DFT results

Crystal; Symmetry; System; Theory; Remark; Result
InGaPAs; P2221; Se substituting for As, 1 in 8; DFT (r2SCAN); -; "lattice constant a 5.807 Å; lattice constant b 5.820 Å; lattice constant c 5.787 Å; mean distance from the doped site to its 4 nearest neighbours 2.646 Å; change in volume per atom 1.142 %"
NpDyK2O6; Fm-3m, #225; -; r²SCAN shifted to the HSE06 gap; -; "onset of direct absorption at 10 per μm 4.01 eV; direct absorption at 589 nm 0.00 per μm; efficiency of an ideal solar cell 0.5 μm thick by direct absorption 0.2 %"
Sc4C2BiS; P-6m2, #187; -; DFT (r2SCAN); -; "mean Bader basin volume (Sc) 10.4 Å³; mean Bader basin volume (C) 18.7 Å³; mean Bader basin volume (Bi) 34.1 Å³; mean Bader basin volume (S) 23.6 Å³"
Rh3MgSr2As4; P-4m2, #115; -; DFT (r2SCAN); -; "electrons per atom (filled shells, Rh 4d) 8.5; band centre from the Fermi level (filled shells, Rh 4d) -2.49 eV; electrons per atom (filled shells, As 4s) 1.7; band centre from the Fermi level (filled shells, As 4s) -11.44 eV; electrons per atom (filled shells, As 4p) 3.9; band centre from the Fermi level (filled shells, As 4p) -3.57 eV"
Sr2Ir; Fm-3m; -; PBEsol with spin–orbit coupling; -; "resistivity rise at 300 K 0.34 % per K; resistivity at 77 K 8.4 μΩ cm; resistivity of 8nm wire along best of three axes at 300 K 49 μΩ cm; current weighted mean free path at 300 K 4.8 nm; Drude lifetime at 300 K 11 fs; electronic thermal conductivity by Wiedemann Franz at 300 K 19 W/(m K)"
W2CrO6; P3, #143; -; hybrid DFT (HSE06); -; calculated band gap 0.57 eV
Ru4GeSi; P4/mmm; -; MS-PBEl; -; formation energy 0.12 eV per atom
CoMgLa2Sb; P4/mmm, #123; -; r²SCAN+rVV10; -; "field gradient Vzz (Sb) 0.88 ×10²¹ V/m²; field gradient's asymmetry (Sb) 0.00; quadrupole coupling size (Sb) 11.6 MHz; highest NQR line (Sb) 3.48 MHz"
Pd2Sc2Ca; P4/mbm, #127; -; DFT (PBEsol); without LO-TO splitting; highest zone-center phonon 238 cm⁻¹
KLaGeF6; P3; -; PET-MAD-S 1.6 (machine-learned potential); -; formation energy -3.41 eV per atom
LaYO3 (lanthanum yttriate); P-3m1, #164; +2% strain applied along the [0001] axis; DFT (PBEsol); -; "lowest optical phonon at the zone centre (negative if imaginary) 67.47 cm⁻¹; mean lattice thermal conductivity at 300 K 2.730 W/(m K); lattice thermal conductivity across the c axis at 300 K 2.808 W/(m K); lattice thermal conductivity along the c axis at 300 K 2.575 W/(m K); mean lattice thermal conductivity at 300 K with a single isotope of each element 2.731 W/(m K)"
Pb2CSn; Ama2, #40; -; DFT (r2SCAN); -; volume 26.2 Å³ per atom
Gd5O10Te2Br3; C2/m, #12; -; DFT (r2SCAN); -; "hole mass (along b) 1.2 m_e; hole mass (at 5° from [101]) 28 m_e; hole mass (at 16° from [10−1]) 37 m_e"
Li4FePdO6; C2; -; r²SCAN+U; -; magnetisation 0.44 T
1:2 ordered perovskite barium magnesium tantalum oxide; -; negative charge carriers (e⁻); HSE06 with spin–orbit coupling; -; "Seebeck coefficient at 300 K (doping 1e+18 per cm³) -464 μV/K; Seebeck coefficient at 300 K (doping 1e+19 per cm³) -271 μV/K; Seebeck coefficient at 300 K (doping 1e+20 per cm³) -121 μV/K; Seebeck coefficient at 300 K (doping 1e+21 per cm³) -67 μV/K"
Nb3InBa4O12; Im-3m, #229; -; DFT (r2SCAN); -; "wavelength (dip in reflectance) 740 nm; reflectance (dip in reflectance) 3 %"
SrHfAs2O8; P-3, #147; -; hybrid DFT (HSE06); -; "calculated least direct gap 5.95 eV; calculated band gap with spin-orbit coupling 5.82 eV; calculated least direct gap with spin-orbit coupling 5.92 eV"
ordered Ba0.5Sr1.5Sn; Pmc21, #26; -; DFT (r2SCAN); -; "mean Bader basin volume (Ba) 34.0 Å³; mean Bader basin volume (Sr) 24.6 Å³; mean Bader basin volume (Sn) 66.1 Å³"
HfRbF5; Cmce, #64; Ba at the Rb position; r²SCAN with HSE06 band edges; further charges may be stable; "zero phonon line (hole capture at charge 0) 7.39 eV; relaxation energy (hole capture at charge 0) 1.56 eV; mean phonon energy (hole capture at charge 0) 55 meV; lower bound on the Huang Rhys factor (hole capture at charge 0) 28.1; classical barrier to nonradiative capture (hole capture at charge 0) 5.45 eV; emission peak if radiative (hole capture at charge 0) 5.83 eV"
Ni6Cu5As; Immm; -; DFT (r2SCAN); -; "states at the Fermi level per eV per atom of its element (Ni 3d) 0.55; states at the Fermi level per eV per atom of its element (Cu 3d) 0.16; states at the Fermi level per eV per atom of its element (As 4s) 0.052; states at the Fermi level per eV per atom of its element (As 4p) 0.25"
Fe5Co4; I4/mmm; -; DFT (r2SCAN); -; formation energy -0.16 eV per atom
Ga3CuEu; I4mm, #107; -; DFT (PBEsol); -; "current weighted mean free path at 300 K 8.4 nm; size of the currents spin polarisation 0.0 %"
Pd4Al3Si; R3; -; DFT (r2SCAN); -; "interband ε2 (0.5 eV) 13; interband ε2 (0.75 eV) 8.5; interband ε2 (1 eV) 17; interband ε2 (1.25 eV) 27; interband ε2 (1.5 eV) 24; interband ε2 (2 eV) 21"
NiMg14CuO16; P4/mmm, #123; -; r²SCAN+U and HSE06; -; highest polar longitudinal frequency 706 cm-1